{"compound": "La2MnNi3", "space_group": "R-3m", "method": "r²SCAN", "cell volume (hexagonal axes, Z = 3) [Å³]": 311.9}
{"compound": "Sr₄Nb₂O₉", "space_group": "P1, no. 1", "method": "r²SCAN", "cell volume [Å³]": 483.9, "number of atoms in the cell": 30}
{"compound": "Sn6C5Ge", "space_group": "Pmm2", "method": "GGA-PBEsol", "cell volume (Z = 1) [Å³]": 210.2}
{"compound": "Ca₄IrO₆", "space_group": "R3̄c, no. 167", "method": "r²SCAN", "cell volume (hexagonal axes, 66 atoms) [Å³]": 838.9, "volume per atom [Å³]": 12.71}
{"compound": "HfWN₂", "space_group": "P4/mmm, no. 123", "method": "GGA-PBE", "cell volume [Å³]": 43.78, "number of formula units Z": 1}
{"compound": "InB3N4", "space_group": "P3m1", "method": "revPBE+D3(BJ)", "cell volume [Å³]": 62.68, "number of formula units Z": 1}
{"compound": "Ga₅AlP₂As₄", "space_group": "Pmm2, no. 25", "method": "r²SCAN", "cell volume (Z = 1) [Å³]": 262.7}
{"compound": "V₄B₁₁", "space_group": "P6/mmm, no. 191", "method": "r²SCAN", "cell volume (15 atoms) [Å³]": 112.0}
{"compound": "Ni₂SnSb", "space_group": "P6̄m2, no. 187", "method": "r²SCAN+rVV10", "cell volume [Å³]": 67.18, "number of formula units Z": 1, "volume per atom [Å³]": 16.80}
{"compound": "EuCuSi", "space_group": "Pnma", "method": "r²SCAN", "cell volume (Z = 4) [Å³]": 229.3, "volume per atom [Å³]": 19.11}
{"compound": "Ta2B", "space_group": "I4/mcm", "method": "r²SCAN", "cell volume (Z = 4) [Å³]": 163.0}
{"compound": "La₂CuZnO₆", "space_group": "R3̄, no. 148", "method": "r²SCAN", "cell volume (hexagonal axes) [Å³]": 351.6, "number of atoms in the cell": 30}
{"compound": "NaBiTe₂", "space_group": "R3̄m, no. 166", "method": "GGA-PBEsol", "cell volume (hexagonal axes, 12 atoms) [Å³]": 384.8, "volume per atom [Å³]": 32.07}
{"compound": "YCuAs2", "space_group": "P4/nmm", "method": "revTPSS", "cell volume (8 atoms) [Å³]": 146.1, "volume per atom [Å³]": 18.26}
{"compound": "Ti₅CN₄", "space_group": "C2/m, no. 12", "method": "PET-OMat-S (machine-learned potential)", "cell volume [Å³]": 194.7, "number of atoms in the cell": 20}
{"compound": "aluminum arsenite", "space_group": "R3̄, no. 148", "method": "optB86b-vdW", "cell volume (hexagonal axes) [Å³]": 378.3, "number of atoms in the cell": 30}